Calculated properties

Q: What does HSE06 with spin–orbit coupling give for conduction electrons in monoclinic Cu2Se3SnTeZn (space group Cm)?
A: The peak thermoelectric power factor per relaxation time at room temperature for a thermopower magnitude of 100 μV/K or more is 2.4 ×10¹⁰ W/(m K² s), the peak thermoelectric power factor per relaxation time at 600 K for a thermopower magnitude of 100 μV/K or more is 9.2 ×10¹⁰ W/(m K² s) and the peak thermoelectric power factor per relaxation time at 900 K for a thermopower magnitude of 100 μV/K or more is 20 ×10¹⁰ W/(m K² s).

Q: What does r2SCAN with spin–orbit coupling give for conduction electrons in monoclinic CdCu2GeSTe3 (space group Cm) (remark: The undoped crystal's own electrons and holes change the coefficient by 10 μV/K or more up to 10¹⁸ per cm³ at 300 K, up to 10¹⁹ at 600 K and up to 10¹⁹ at 900 K, and the second set's often at heavier doping and lower temperature too. Those values hang on the gap, and on giving electrons and holes the same relaxation time. r2SCAN usually makes a gap too narrow. HSE06 gives these bands a gap of 0.66 eV)?
A: The maximum power factor divided by relaxation time at room temperature is 3.1 ×10¹⁰ W/(m K² s), the maximum power factor divided by relaxation time at 600 K is 10 ×10¹⁰ W/(m K² s) and the maximum power factor divided by relaxation time at 900 K is 19 ×10¹⁰ W/(m K² s).

Q: What does r2SCAN with spin–orbit coupling give for holes in Cu3POSe3 (space group Cm) (remark: The undoped crystal's own electrons and holes change the coefficient by 10 μV/K or more up to 10¹⁸ per cm³ at 600 K and up to 10¹⁹ at 900 K, and the second set's often at heavier doping and lower temperature too. Those values, of which some even have their sign reversed, hang on the gap, and on giving electrons and holes the same relaxation time. r2SCAN usually makes a gap too narrow. HSE06 gives these bands a gap of 1.28 eV)?
A: The peak thermoelectric power factor per relaxation time at 600 K for a thermopower magnitude of 100 μV/K or more is 12 ×10¹⁰ W/(m K² s).

Q: What does r2SCAN with spin–orbit coupling give for conduction electrons in orthorhombic Ba4OP2 (space group Cmce)?
A: The maximum power factor divided by relaxation time at room temperature is 3.6 ×10¹⁰ W/(m K² s) and the maximum power factor divided by relaxation time at 600 K is 9.1 ×10¹⁰ W/(m K² s).

Q: What does HSE06 with spin–orbit coupling give for conduction electrons in orthorhombic Cu2Se2SiTe2Zn (space group Fmm2)?
A: The peak thermoelectric power factor per relaxation time at room temperature for a thermopower magnitude of 100 μV/K or more is 2.5 ×10¹⁰ W/(m K² s), the peak thermoelectric power factor per relaxation time at 600 K for a thermopower magnitude of 100 μV/K or more is 9.3 ×10¹⁰ W/(m K² s) and the peak thermoelectric power factor per relaxation time at 900 K for a thermopower magnitude of 100 μV/K or more is 20 ×10¹⁰ W/(m K² s).

Q: What does r2SCAN with spin–orbit coupling give for hole carriers in triclinic AgGaS5Zn3 (space group P1)?
A: The maximum power factor divided by relaxation time at room temperature is 7.3 ×10¹⁰ W/(m K² s), the maximum power factor divided by relaxation time at 600 K is 17 ×10¹⁰ W/(m K² s) and the maximum power factor divided by relaxation time at 900 K is 21 ×10¹⁰ W/(m K² s).

Task: estimate the HSE06 with spin–orbit coupling result for hole carriers in monoclinic InO3Ta (space group C2/m).
Answer: maximum power factor divided by relaxation time at room temperature 15 ×10¹⁰ W/(m K² s), maximum power factor divided by relaxation time at 600 K 24 ×10¹⁰ W/(m K² s) and maximum power factor divided by relaxation time at 900 K 28 ×10¹⁰ W/(m K² s)

Task: estimate the r2SCAN with spin–orbit coupling result for conduction electrons in monoclinic Ba2CaS4Sn (space group P2/m).
Answer: maximum power factor divided by relaxation time at room temperature 10 ×10¹⁰ W/(m K² s), maximum power factor divided by relaxation time at 600 K 29 ×10¹⁰ W/(m K² s) and maximum power factor divided by relaxation time at 900 K 53 ×10¹⁰ W/(m K² s)